* K₂WBr₆ (#87): r2SCAN+U transport spin polarization for the optimal current direction 0.0 %, largest altermagnetic splitting between spin-up and spin-down bands 0.00 eV, average altermagnetic spin splitting 0.000 eV
* manganese oxyhydroxide (#4): r²SCAN transport spin polarization for the optimal current direction 0.0 %, largest altermagnetic splitting between spin-up and spin-down bands 0.00 eV, average altermagnetic spin splitting 0.000 eV, energy of the lowest non-altermagnetic order relative to the lowest altermagnetic order -6.5 meV per magnetic atom
* ZnMnCl₄ (#10): r2SCAN+U+rVV10 transport spin polarization for the optimal current direction 0.0 %, largest altermagnetic splitting between spin-up and spin-down bands 0.00 eV, average altermagnetic spin splitting 0.000 eV
* LiMn₂AsN (#123): r²SCAN transport spin polarization for the optimal current direction 9 %, largest altermagnetic splitting between spin-up and spin-down bands 2.29 eV, average altermagnetic spin splitting 0.601 eV, energy of the lowest non-altermagnetic order relative to the lowest altermagnetic order 80.8 meV per magnetic atom